First-principles data

## B2 W1 (R-3m)
r2SCAN meta-GGA results
cell volume (hexagonal axes): 164.3 Å³
number of formula units Z: 6
volume per atom: 9.130 Å³

## Bi1 C2 Na1 O6 (P-42m)
r2SCAN meta-GGA results
unit cell volume: 346.6 Å³
number of formula units Z: 2

## In1 Mn1 O6 Sm2 (P21/c)
r²SCAN+U results
cell volume V (20 atoms): 254.0 Å³
volume per atom: 12.70 Å³

## Co2NiPtAl4 (Pmm2)
r2SCAN meta-GGA results
remark: doubtful
cell volume: 99.19 Å³
number of formula units Z: 1
volume per atom: 12.40 Å³

## Mn6GaSn (P-6m2)
DFT (PBEsol) results
conventional cell volume (8 atoms): 98.83 Å³

## Mg1 O3 Si1 (Pbca)
r2SCAN meta-GGA results
cell volume: 831.2 Å³
number of atoms in the cell: 80

## Hf1 O8 V3 (Immm)
r2SCAN meta-GGA results
unit-cell volume: 250.6 Å³
number of formula units Z: 2

## In2 K1 Sb2 (P63/mmc)
r²SCAN+rVV10 results
cell volume V (10 atoms): 352.6 Å³

## Be1 Ge1 P2 (I-42d)
DFT (PBEsol) results
cell volume: 276.0 Å³
number of atoms in the cell: 16

## Cs2 I6 Te1 (Fm-3m)
rVV10 results
volume of the unit cell: 1614 Å³
number of formula units Z: 4

## C15 CaPt2
DFT (PBE) results
conventional cell volume: 459.8 Å³
number of formula units Z: 8

## Ca2Ni4SnSi (P-3m1)
r2SCAN meta-GGA results
volume of the unit cell: 146.2 Å³
number of formula units Z: 1
volume per atom: 18.28 Å³

## C1 Nb1 (P-6m2)
WC results
unit cell volume: 22.69 Å³
number of atoms in the cell: 2

## C1 Ge7 (Cm)
GFN1-xTB (tight binding) results
unit cell volume (Z = 2): 339.7 Å³

## Cd1 S1 Se1 Zn1 (R3m)
PET-OMAD-S (machine-learned potential) results
volume of the conventional unit cell (hexagonal axes): 282.2 Å³
number of formula units Z: 3

## NbMoS4 (P-3m1)
DFT-LDA results
unit-cell volume: 209.3 Å³
number of atoms in the cell: 12

## P2 Ru3 Ti2 (R3m)
PET-MAD-S 1.6 (machine-learned potential) results
conventional cell volume (hexagonal axes, 21 atoms): 299.0 Å³

## S4 Sn1 V1 (Cmmm)
DFT (PBEsol) results
unit cell volume (Z = 2): 242.4 Å³

## Pb1 S2 Sr1 (R-3m)
r2SCAN meta-GGA results
unit cell volume (hexagonal axes, 12 atoms): 327.6 Å³
volume per atom: 27.30 Å³

## F2 Ir1 O2 (P21/c)
r2SCAN meta-GGA results
cell volume (Z = 2): 121.4 Å³

## Cu4 Si1 (I4/m)
HSE06 hybrid DFT results
volume of the conventional unit cell: 119.8 Å³
number of atoms in the cell: 10
volume per atom: 11.98 Å³

## Cu4 P2 Sr1 (R-3m)
r2SCAN meta-GGA results
cell volume V (hexagonal axes, 21 atoms): 328.2 Å³
volume per atom: 15.63 Å³

## SrMo2SnAs6 (P-1)
r2SCAN meta-GGA results
cell volume V: 1722 Å³
number of formula units Z: 8

## NaBe2B (Fm-3m)
r2SCAN meta-GGA results
unit-cell volume (Z = 4): 154.6 Å³
volume per atom: 9.660 Å³